First-principles data

Cd2Hg2ZnS5 (R3m) was studied in Stillinger-Weber (force field) (remark: without LO-TO splitting), where its highest optical phonon frequency at Γ equals 440 1/cm. the copper mercury aluminum selenide CuHg2AlSe4 (I-4) (at a temperature of 300 K) was studied in r²SCAN+rVV10, where its lattice thermal conductivity equals 0.71 W/m·K, its κ_lat without phonon-isotope scattering equals 0.71 W/m·K, its lattice thermal conductivity at a crystallite size of 100 nm equals 0.50 W/m·K, its lattice thermal diffusivity equals 0.45 mm²/s, its ρc_v equals 1.58 MJ/(m³ K) and its mode-heat-capacity-weighted average anharmonic linewidth as a percentage of frequency equals 5.4. Within HSE, a F atom occupying a Te lattice site in magnesium zinc telluride MgZn2Te3 (Cc) (Wyck. 4a, frac. coords. 0.37 0.41 0.11) is found to have a transition level (+/−) above Ev of 1.64 eV and a transition level (+/−) below Ec of 0.94 eV. Within r²SCAN, Ni8As2P (Immm) is found to have an orbital-resolved DOS at EF for Ni 3d (eV⁻¹ per Ni atom) of 0.60, an orbital-resolved DOS at EF for As 4s (eV⁻¹ per As atom) of 0.042, an orbital-resolved DOS at EF for As 4p (eV⁻¹ per As atom) of 0.24 and an orbital-resolved DOS at EF for P 3p (eV⁻¹ per P atom) of 0.48. Within r²SCAN, La2Au4GaSn3 (P-4m2) is found to have a 400–700 nm absorption cross section per volume of a sphere in water in the small-particle limit of 16 μm²/μm³ and a 700–1350 nm absorption cross section per volume of a sphere in water in the small-particle limit of 6.6 μm²/μm³. A Ga atom occupying a Sn lattice site in HfNi6Sn intermetallic (P4/mmm) (1 out of 4) was studied in r²SCAN (remark: doubtful: the average over energy may be far from the value at the Fermi level itself, and can even change the other way), where its DOS near EF (about ±0.4 eV) equals 0.635 states/eV per atom. ordered Rb0.5K0.5AsO3 (C2/c) was studied in r²SCAN, where its hole effective mass at 3° from the normal to the bc plane equals 3.7 m_0, its hole eff. mass (b direction) equals 28 m_0 and its mh* (3° from c) equals 35 m_0. Within HSE, the tungsten arsenide WAs2 (Cmc2_1) (remark: doubtful: it includes the strain energy of another functional's geometry) is found to have an energy difference ΔE with respect to the C2/m phase of 44.57 meV atom⁻¹.